Crystal; Symmetry; Method; Remark; Result
Ag2InSbSe4; Fmm2; DFT-HSE06; -; "unit cell volume 908.2 Å³; number of formula units Z 4"
Ba2XeO6; P-3m1; DFT-PBE; -; "unit cell volume 140.1 Å³; number of atoms in the cell 9"
PbZnS2; R-3m; DFT-PBE; -; cell volume V (hexagonal axes, Z = 3) 257.2 Å³
RbKZnS; F-43m; DFT-PBEsol; -; "unit-cell volume 467.8 Å³; number of formula units Z 4"
Sc2TeSe2; Immm; r2SCAN+rVV10; -; "volume of the conventional unit cell 265.5 Å³; number of formula units Z 2"
Cs3Bi2NbV2O12; Cc; DFT-r2SCAN; -; unit cell volume (80 atoms) 1485 Å³
NiSeO3; Pnma; DFT-r2SCAN; not the ground state; cell volume V (20 atoms) 218.5 Å³
Sr3Ca3Ge10; C2; DFT-PBEsol; -; "volume of the unit cell 748.8 Å³; number of atoms in the cell 32; volume per atom 23.40 Å³"
Nb2NiAl3; R-3m; DFT-PBEsol; -; "volume of the unit cell (hexagonal axes) 263.4 Å³; number of atoms in the cell 18; volume per atom 14.63 Å³"
HgGaAlSe3Te; P1; DFT (LDA); -; unit cell volume (7 atoms) 183.7 Å³
HfTi2Fe6Sn3; Immm; DFT-r2SCAN; -; "cell volume V (Z = 2) 332.1 Å³; volume per atom 13.84 Å³"
CdGaBO4; I-4; DFT-r2SCAN; -; "volume of the unit cell 164.2 Å³; number of formula units Z 2; volume per atom 11.73 Å³"